r2SCAN+rVV10 predicts that a neutral Ba-site vacancy (V_{Ba}) in rhombohedral Ba₈As₄Br₃Cl (space group No. 166) (18h site at (0.17, 0.83, 0.59), Ba-rich conditions) has a formation energy of the unrelaxed defect of 5.04 eV and a change in total magnetization of 2 μB.
r²SCAN gives a neutral Er-site vacancy (V_{Er}) in CsCl-type ZnEr (Er-rich) a formation energy of the unrelaxed defect of 2.48 eV.
r²SCAN gives a neutral F-site vacancy (V_{F}) in monoclinic YSeO₄F (space group No. 12) (F-rich) a formation energy of the unrelaxed defect of 6.53 eV and a change in total magnetization of 1 μB.
r2SCAN+rVV10 gives a neutral Mg-site vacancy (V_{Mg}) in tetragonal Cd₂Hg₂MgSe₅ (space group No. 119) (Mg-rich) a formation energy of the unrelaxed defect of 5.36 eV.
r²SCAN predicts that a neutral Ag-site vacancy (V_{Ag}) in tetragonal Ag₄Sc (space group No. 87) (Ag-rich) has a formation energy of the unrelaxed defect of 1.30 eV and a change in total magnetization of 0.0 μB.
r²SCAN predicts that a neutral Zr-site vacancy (V_{Zr}) in orthorhombic MnZrSi₂ (space group No. 55) (Wyckoff site 4g, x = 0.17, y = 0.18, z = 0, zirconium-rich environment) has a formation energy of the unrelaxed defect of 4.00 eV and a change in total magnetization of 0.0 μB.
r²SCAN predicts that a neutral Ti-site vacancy (V_{Ti}) in orthorhombic TiAsTe (space group No. 71) (Ti-rich) has a formation energy of the unrelaxed defect of 4.41 eV and a change in total magnetization of 0.0 μB.
r²SCAN predicts that a neutral Ni-site vacancy (V_{Ni}) in delta-Al₃Ni₂ (space group No. 164) (Ni-rich) has a formation energy of the unrelaxed defect of 2.27 eV and a change in total magnetization of 0.0 μB.
r²SCAN gives a neutral Ge-site vacancy (V_{Ge}) in tetragonal Fe₄Ge (space group No. 87) (Ge-rich) (remark: ends as Fe on Ge's site beside a vacancy of Fe) a formation energy of the unrelaxed defect of 2.61 eV and a change in total magnetization of 1.3 μB.
r²SCAN gives a neutral Hf vacancy in HfZr5 (space group P6/mmm) (Hf-rich) a formation energy of the unrelaxed defect of 3.41 eV.
r²SCAN predicts that a neutral Ba-site vacancy (V_{Ba}) in orthorhombic barium digermanate (BaGe₂O₅) (space group No. 64) (Ba-rich) has a formation energy of the unrelaxed defect of 10.85 eV.
r²SCAN gives a neutral H-site vacancy (V_{H}) in monoclinic sodium acid sulfate (NaHSO₄) (space group No. 14) (H-rich) a formation energy of the unrelaxed defect of 2.88 eV and a change in total magnetization of 1 μB.
r²SCAN gives a neutral Y-site vacancy (V_{Y}) in monoclinic Y₃LaS₆ (space group No. 11) (Wyckoff 2e, x = 0.44, y = 0.25, z = 0.33, yttrium-rich growth conditions) a formation energy of the unrelaxed defect of 10.00 eV.
r2SCAN+rVV10 gives a neutral Te-site vacancy (V_{Te}) in rhombohedral As₂Te₂S (space group No. 166) (Te-rich) a formation energy of the unrelaxed defect of 2.00 eV and a change in total magnetization of 0.0 μB.
r²SCAN predicts that a neutral C vacancy in Ti2AlC MAX phase (space group P63/mmc) (C-rich) has a formation energy of the unrelaxed defect of 3.44 eV and a change in total magnetization of 0.0 μB.
r²SCAN gives a neutral C-site vacancy (V_{C}) in 6H-carborundum (carbon-rich environment, lattice site 2b: x/a = 1/3, y/b = 2/3, z/c = 0.04) a formation energy of the unrelaxed defect of 5.19 eV.